DFT results

monoclinic ordered Hf0.25Ti0.75S2 (C2/m, monoclinic) by r²SCAN -> S-site bond length averaged over the 3 nearest neighbours 2.450 Å